DFT results

Within r²SCAN, CdGaPS (R3m, #160) is found to have a conventional cell volume (hexagonal axes, Z = 3) of 269.8 Å³.
Within GGA-PBE, AlB5P6 (Cm) is found to have a conventional cell volume of 314.7 Å³ and a number of formula units Z of 2.